DFT results

Calculations on Al3AsInSb3 (No. 25) with PBEsol yield a volume of 28.8 Å³/atom.